crystal  space group  method  result  observed
FeMoS3O12  R3  r2SCAN  volumetric mass density 3.20 g cm⁻³; E_hull (compound itself excluded from the hull) 17 meV atom⁻¹; cohesive energy of the solid 4.65 eV atom⁻¹  -
NbSbS2  P63/mmc  r²SCAN+rVV10  volumetric mass density 5.58 g cm⁻³; E_hull (compound itself excluded from the hull) 22 meV atom⁻¹; cohesive energy of the solid 4.85 eV atom⁻¹; electronic DOS g(E_F) 0.17 per eV per atom  -
Zn11Pd6Ca2  R-3m  r2SCAN  volumetric mass density 7.81 g cm⁻³; E_hull (compound itself excluded from the hull) 43 meV atom⁻¹; cohesive energy of the solid 2.85 eV atom⁻¹; electronic DOS g(E_F) 0.48 per eV per atom  -
ZnInSb  P4/nmm  PBEsol  volumetric mass density 6.959 g cm⁻³; mean nearest-neighbour distance 2.925 angstrom; a-axis lattice constant 3.976 angstrom; cell parameter along the c axis 9.116 angstrom; avg. NN distance at the In site (9 neighbors) 3.353 angstrom  -
elpasolite CeNaCs2Cl6  -  r²SCAN+rVV10  volumetric mass density 3.34 g cm⁻³; E_hull (compound itself excluded from the hull) 1 meV atom⁻¹; cohesive energy of the solid 4.00 eV atom⁻¹  -
AlCsTe2  I4/mcm  r2SCAN  volumetric mass density 4.54 g cm⁻³; cohesive energy of the solid 3.19 eV atom⁻¹  -
MgAg2O4  I41/a  r2SCAN  volumetric mass density 6.33 g cm⁻³; cohesive energy of the solid 3.54 eV atom⁻¹  -
Mn4F15  P1  r²SCAN+U  volumetric mass density 3.55 g cm⁻³; E_hull (compound itself excluded from the hull) 43 meV atom⁻¹  -
Ga2LiSbO6  R3  r2SCAN  volumetric mass density 6.00 g cm⁻³; cohesive energy of the solid 4.62 eV atom⁻¹  -
alpha-lithium aluminium oxide  -  r2SCAN  volumetric mass density 3.43 g cm⁻³; E_hull (compound itself excluded from the hull) -86 meV atom⁻¹; cohesive energy of the solid 5.68 eV atom⁻¹  density = 3.401 g/cm³ (α)
CdPd4Zr3  Im-3m  r2SCAN  volumetric mass density 9.27 g cm⁻³; cohesive energy of the solid 4.85 eV atom⁻¹; electronic DOS g(E_F) 0.94 per eV per atom  -
CaSiB3  Cmmm  r2SCAN  volumetric mass density 2.59 g cm⁻³; E_hull (compound itself excluded from the hull) 21 meV atom⁻¹; cohesive energy of the solid 5.51 eV atom⁻¹; electronic DOS g(E_F) 0.14 per eV per atom  -
YK2IO6  Fm-3m  PBE  volumetric mass density 4.51 g cm⁻³; E_hull (compound itself excluded from the hull) -42 meV atom⁻¹; cohesive energy of the solid 4.27 eV atom⁻¹  -
nickel(III) oxide hydroxide (NiO(OH))  Pmn21  r²SCAN+rVV10  volumetric mass density 5.30 g cm⁻³; E_hull (compound itself excluded from the hull) -17 meV atom⁻¹; cohesive energy of the solid 4.36 eV atom⁻¹; electronic DOS g(E_F) 0.19 per eV per atom  NiO(OH) (β): density = 4.62 g/cm³ (powder, X-ray diffraction)
LaRh  Fm-3m  r2SCAN  volumetric mass density 8.13 g cm⁻³; E_hull (compound itself excluded from the hull) 166 meV atom⁻¹; cohesive energy of the solid 5.33 eV atom⁻¹; electronic DOS g(E_F) 0.17 per eV per atom  -
MnNaBr4  Fdd2  r²SCAN+U  volumetric mass density 3.77 g cm⁻³; E_hull (compound itself excluded from the hull) 92 meV atom⁻¹  -